Computed values

Ca2AgWO6 [P1] by r2SCAN meta-GGA -> volume of the conventional unit cell (Z = 1) 131.6 Å³
La₅Mg₂Ru₃ [I2₁3, no. 199] by r2SCAN meta-GGA -> conventional cell volume (40 atoms) 1020 Å³
NiCu6 [Fmmm] by HSE06 hybrid DFT -> unit cell volume 330.1 Å³, number of atoms in the cell 28, volume per atom 11.79 Å³
LaInAlGe2 [P3m1] by WC -> cell volume (Z = 1) 119.1 Å³
Ba2CaF6 [Immm] by r2SCAN+D3(BJ)-ATM -> unit cell volume 313.4 Å³, number of atoms in the cell 18, volume per atom 17.41 Å³
TaReS₃Se [P3m1, no. 156] by DFT-LDA -> volume of the conventional unit cell (Z = 1) 107.0 Å³
LiMgCrF₆ [P4₂nm, no. 102] by r2SCAN+U -> volume of the conventional unit cell 190.6 Å³, number of formula units Z 2
Co₆ZnGaPb₄ [P6/mmm, no. 191] by HSE06 hybrid DFT (remark: doubtful: the cell isn't fully relaxed) -> unit cell volume (12 atoms) 229.6 Å³, volume per atom 19.14 Å³